Formula  Space group  Method  Net moment per formula unit [μB]
Na2BaVS4  P-421c  r²SCAN  0.00